Computed values

According to r²SCAN, Cd2Pb (space group Fm-3m) has a ΔE_f of 0.12 eV/atom.